First-principles data

formula, space group, method, average volume per atom [Å^3/atom]
Y4BiSb3, Pm-3m, r²SCAN, 30.3
RaAsS3, "P21/c, #14", r2SCAN+rVV10, 28.4